Calculated properties

Sc7Ga2Te2 (Imm2), neutral Ga vacancy, Ga-rich; DFT-r2SCAN; energy of formation with atoms fixed at their unrelaxed positions 3.06 eV; net magnetic moment change Δμ 0.6 μB